First-principles data

According to r2SCAN, Ca2Cu5Si3 (space group Ibam) has a density of electronic states at εF of 0.36 per eV per atom. At the r2SCAN level, rhombohedral YRhGe2 (space group R-3m, rhombohedral) shows a density of electronic states at εF of 0.42 per eV per atom.